Formula & Symmetry & Case & Functional & Remark & Result \\
\hline
orthorhombic Be$_{4}$H$_{7}$Br & Pmn2$_{1}$ & - & DFT (r2SCAN) & - & electron density-of-states effective mass 1.1 m_0; 300 K effective density of conduction-band states N$_{C}$ 2.7e+19 per cm³; energy separation to the next conduction band 0.00 eV; hole effective mass m$_{h}$* 3.7 m_0; density-of-states mass m$_{d}$* for holes 9.2 m_0; N$_{v}$ at 300 K 7e+20 per cm³ \\
rhombohedral CuSiBiS & R3m & - & TASK & - & effective mass of electrons 0.21 m_0 \\
monoclinic Ni$_{8}$Co$_{3}$ & C2/m & - & DFT (r2SCAN) & - & rigidity modulus 102 GPa; elastic modulus (E) 266 GPa \\
monoclinic PuCdSr$_{2}$O$_{6}$ & P2$_{1}$/c & - & DFT (r2SCAN) & - & energy separation to the next valence band of the same spin 0.00 eV \\
C14 Cr$_{2}$Ti & P6$_{3}$/mmc & - & revPBE & - & c$_{33}$ 284 GPa; c$_{44}$ 57.6 GPa; c$_{66}$ 85.9 GPa \\
monoclinic LiGeF$_{5}$ & C2/c & - & DFT (r2SCAN) & - & volume per atom 12.2 A^3/atom \\
rhombohedral Al$_{2}$Ti$_{5}$C$_{3}$ & R$\bar{3}$m & Cu at infinite dilution & DFT (r2SCAN) & it replaces Al & solution energy E$_{sol}$ at solute saturation 1.04 eV; volume change of the host lattice -1.9 Å³ per solute atom \\
film of Os(0001) on YOF(0001) (rhombohedral oxyfluoride structure) & - & - & r²SCAN+rVV10 & this method failed a lab check: a work of adhesion's change between two substrates & ideal work of separation 0.57 J/m²; metal–substrate work of adhesion W$_{a}$ (not exceeding 2σ_metal) 0.57 J/m²; contact angle (CA) 148 degrees \\
rhombohedral ZrHSeI & R3m & - & r²SCAN+rVV10 shifted to the HSE06 gap & - & calculated blueshift of the absorption onset from the bandgap 0.38 eV; direct absorption edge (α = 10 μm⁻¹) 2.69 eV; absorption coefficient at 589 nm from direct transitions 0.00 per μm; ideal solar cell efficiency for a 0.5 μm thick absorber with direct absorption only 8.4 % \\
Er3GaS6 & Cmc21 & - & DFT (r2SCAN) & - & electron density-of-states effective mass 2.5 m_0; 300 K effective density of conduction-band states N$_{C}$ 9.7e+19 per cm³; energy separation to the next conduction band 0.00 eV; hole effective mass m$_{h}$* 0.77 m_0; density-of-states mass m$_{d}$* for holes 1.8 m_0; N$_{v}$ at 300 K 6e+19 per cm³ \\
BaPdGa3 & I4mm & - & DFT (r2SCAN) & - & ε$_{2}$^inter(0.5 eV) 33; ε$_{2}$^inter(0.75 eV) 24; ε$_{2}$^inter(1 eV) 41; ε$_{2}$^inter(1.25 eV) 49; ε$_{2}$^inter(1.5 eV) 36; ε$_{2}$^inter(2 eV) 13 \\
2H delafossite copper indium oxide & - & holes in the valence band & r²SCAN+SOC & The undoped crystal's own electrons and holes change the coefficient by 10 μV/K or more up to 10¹⁹ per cm³ at 600 K and up to 10²⁰ at 900 K, and the second set's often at heavier doping and lower temperature too. Those values, of which some even have their sign reversed, hang on the gap, and on giving electrons and holes the same relaxation time. r2SCAN usually makes a gap too narrow. HSE06 gives these bands a gap of 1.68 eV & 600 K Seebeck coefficient when doped to 1e+18 carriers per cubic centimeter 249 μV/K; 600 K Seebeck coefficient when doped to 1e+19 carriers per cubic centimeter 648 μV/K; 600 K Seebeck coefficient when doped to 1e+20 carriers per cubic centimeter 463 μV/K; 600 K Seebeck coefficient when doped to 1e+21 carriers per cubic centimeter 262 μV/K \\
AuCu2Li & I-4m2 & +2.4% biaxial strain in the (110) plane & DFT-PBEsol & - & density of states N(E) averaged over approximately E$_{F}$ ± 0.2 eV 0.265 states/eV per atom; average v$_{F}$ 9.751 10⁵ m/s; energy difference ΔE with respect to the unstrained lattice 9.445 meV/atom; average in-plane normal stress (+ tensile, − compressive) 4.707 GPa \\
monoclinic ReNaK$_{2}$Cs$_{2}$O$_{6}$ & C2/m & - & r²SCAN shifted to the HSE06 gap & - & direct absorption edge (α = 1 μm⁻¹) 3.96 eV; calculated blueshift of the absorption onset from the bandgap 0.52 eV; direct absorption edge (α = 10 μm⁻¹) 4.20 eV; absorption coefficient at 589 nm from direct transitions 0.00 per μm; ideal solar cell efficiency for a 0.5 μm thick absorber with direct absorption only 0.2 % \\
hexagonal Al$_{3}$MnTa$_{2}$ & P6$_{3}$/mmc & - & r²SCAN+SOC & - & MAE density -10.9 MJ/m³; magnetocrystalline anisotropy (MCA) -6.2 meV per magnetic atom \\
triclinic In$_{2}$SiSe$_{5}$ & P$\bar{1}$ & - & r²SCAN+rVV10 & - & calculated energy band gap 1.59 eV \\